Calculated properties

r2SCAN meta-GGA gives Pt2MnCr [Pmmm, No. 47] a volume scaling exponent of the magnetic moment of 0.65 and an incompressibility K of 185 GPa. GGA-PBEsol predicts that SnTiO4 [I-4m2, No. 119] has a lowest zone-center optical phonon frequency (negative if imaginary) of 101.7 1/cm, an ε∞ (isotropic average) of 5.348, a static refractive index n(0) averaged over directions of 2.313 and a birefringence n∥ − n⊥ relative to the optic axis of -0.073. AM05 predicts that AgLaSrS2Se [Cmcm, No. 63] has a reciprocal of the direction-averaged inverse hole effective mass of 0.681 m_e. r2SCAN meta-GGA gives FeGa7BAs9O36 [C2, No. 5] (remark: the magnetic order is undecided) a magnetic moment per atom of 0.1 μB/atom. r2SCAN meta-GGA gives Sn2AlSr2 [Ibam, No. 72] a Sr 4d projected DOS at the Fermi level (states/eV per Sr atom) of 0.37, an Al 3p projected DOS at the Fermi level (states/eV per Al atom) of 0.051, a Sn 5s projected DOS at the Fermi level (states/eV per Sn atom) of 0.011 and a Sn 5p projected DOS at the Fermi level (states/eV per Sn atom) of 1.07. DD-RSH-CAM predicts that Se_Mo in MoSeS [P-3m1, No. 164] has an acceptor ionization energy (-1/0) of 0.66 eV and a (-1/0) thermodynamic transition level below the conduction band edge of 0.58 eV. HSE06 hybrid DFT gives a (1 1 0) slab of GaCoRuZr [F-43m, No. 216] (6.5 Å film) a theoretical band gap of 0.0 eV. r²SCAN+D3(BJ) gives TaTiCSe2 [P3m1, No. 156] a lowest zone-center optical phonon frequency (negative if imaginary) of 99.85 1/cm.